Computed values

r²SCAN+U run on orthorhombic VCdCuO₄(0 1 0) [Cmcm] finished: surface ionisation energy = 6.23 eV
r²SCAN run on orthorhombic Ir₂SrO₄(1 0 0) [Pnma] (remark: may be polar) finished: γ_surf = 1.39 J/m2
r²SCAN run on monoclinic Rh₃K₃TeSe₅ [Cm] finished: formation energy per atom = -0.84 eV per atom
r²SCAN+rVV10 run on tetragonal RhRuBa₂Si₂ [P-4m2] finished: DOS at the Fermi level = 0.45 per eV per atom
Boltzmann equation in PET-MAD, on a structure that the potential relaxed and DFT didn't run on rhombohedral WIn₆O₁₂ [R-3], temperature: 300 finished: relative coherence contribution to the lattice thermal conductivity at 300 K (BTE, machine-learned potential) = 22.02 %, τ_4ph⁻¹/τ_tot⁻¹ for heat-carrying phonons at T = 300 K (machine-learned potential, Boltzmann equation) = 4.5 %, Λ at κ_cum/κ_L = 0.5 (MLP-based phonon BTE, 300 K) = 17.4 nm, aa component of the lattice thermal conductivity tensor at 300 K (phonon Boltzmann equation, ML interatomic potential) = 2.53 W/mK, b-axis lattice thermal conductivity at 300 K (machine-learned interatomic potential, phonon BTE) = 2.53 W/mK, c-axis phonon thermal conductivity κ_ph at T = 300 K (Boltzmann transport equation, MLFF) = 3.91 W/mK
r²SCAN run on cubic PdCo₂Se₄ [Fd-3m] finished: magnetic moment per atom = 0.00 μB/atom
r²SCAN run on orthorhombic GaPdTb [Pnma] finished: electric field gradient (EFG) V_zz at palladium nuclei = 11.5 ×10²¹ V/m², quadrupole asymmetry parameter for palladium = 0.25, Pd NQCC (absolute value) = 184 MHz, highest-frequency Pd NQR line = 54.5 MHz, electric field gradient (EFG) V_zz at gallium nuclei = 6.72 ×10²¹ V/m², quadrupole asymmetry parameter for gallium = 0.15
r²SCAN+rVV10 run on triclinic C₁₀H₁₀Cl₆CoN₂ [P-1] finished: electric field gradient (EFG) V_zz at cobalt nuclei = 1.02 ×10²¹ V/m², quadrupole asymmetry parameter for cobalt = 0.90, Co NQCC (absolute value) = 10.4 MHz, highest-frequency Co NQR line = 2.03 MHz
r²SCAN+rVV10 run on amorphous Hf₀.₅₄Zr₀.₄₆O₁.₁₅N₀.₅₆₇ (remark: a learned potential made the glass) finished: glass-limit thermal conductivity at 300 K from Cahill's formula = 0.97 W/mK, high-temperature limit of the Cahill-Pohl minimum thermal conductivity = 1.1 W/mK, longitudinal wave velocity = 5.32 km s⁻¹, shear-wave velocity V_S = 2.75 km s⁻¹
PBEsol run on Ga3AlPAs3 [R3m], -2.4% biaxial strain in the (11-20) plane finished: computed electronic band gap = 0.88 eV
r²SCAN+rVV10 run on cubic ScAl₃ (111) on a hexagonal ZnO (11-20) substrate (remark: this method failed a lab check: work of separation) finished: W_sep = 2.02 J/m2
vdW-DF-cx run on triclinic ordered Zn₀.₈Hg₀.₂Se₀.₂Te₀.₈ [P1], +1.6% biaxial strain in the (001) plane finished: electron effective mass = 0.06 mₑ
r²SCAN+rVV10 run on cubic Cs₂TeCl₆ (111) on a hexagonal ZnS (10-10) [4H polytype] substrate finished: W_sep = 0.319 J/m2, shortest interatomic distance across the interface = 2.48 Å, interface dipole Δ = -1.67 eV
r²SCAN+rVV10 run on CaZn2Sb2 [P-3m1], at 300 K finished: median speed of the phonons responsible for heat conduction along the hardest heat-flow direction = 1.1 km s⁻¹, median lifetime of phonons carrying heat along the worst-conducting direction = 10 ps
r²SCAN+rVV10 run on triclinic V₂P₄S₁₃ [P-1], at 300 K finished: frequency below which phonons contribute 50% of κ_L = 31 1/cm, frequency below which phonons contribute 90% of κ_L = 136 1/cm
optB86b-vdW run on tetragonal ordered BeSn₀.₅Si₀.₅P₂ [I-4], +3% biaxial strain in the (001) plane finished: volume = 18.9 Å^3/atom
r²SCAN run on hexagonal Bi₃CuZr₅ [P6₃/mcm] finished: ρ(300 K) = 51.0 μΩ-cm
r²SCAN run on Y4Rh9Ge5 [R-3m] finished: ρ(300 K) = 49.0 μΩ-cm
PBEsol run on HfZr3Sn2N2 [P3m1] finished: ρ(300 K) = 16.1 μΩ-cm
r²SCAN+rVV10 run on monoclinic CdHgAgCl₅ [C2/c] finished: distance to the convex hull = 79 meV/atom, crystal binding energy relative to isolated atoms = 2.42 eV per atom, density = 4.53 g/cm³, spin-orbit-corrected formation energy per atom = -0.937 eV per atom
N12-SX run on rhombohedral TlLaSSe(11-20) [R3m], 8.6 Å film finished: surface ionisation energy = 4.74 eV
r²SCAN run on tetragonal Hg₂Ca₃ [P4/mbm] (remark: metallic, and in good metals electrons carry most of the heat) finished: K/G = 3.12, v_l = 2.92 km s⁻¹, shear wave velocity = 1.39 km s⁻¹, average speed of sound = 1.56 km s⁻¹, Debye temperature (Θ_D) = 149 K, minimum lattice contribution to the thermal conductivity = 0.33 W/mK
r²SCAN run on monoclinic EuRbP₄O₁₂ [P2₁/c] finished: opposite-spin valence band edge below the VBM = 0.20 eV, energy of the other spin channel's band edge above the conduction band minimum = 3.79 eV
r²SCAN+rVV10 run on orthorhombic ZrMgBa₂Se₅ [Cmc2₁] finished: rms vibrational amplitude of barium along a single axis at T = 0 K = 0.041 Å, rms vibrational amplitude of magnesium along a single axis at T = 0 K = 0.062 Å, rms vibrational amplitude of zirconium along a single axis at T = 0 K = 0.043 Å, rms vibrational amplitude of selenium along a single axis at T = 0 K = 0.044 Å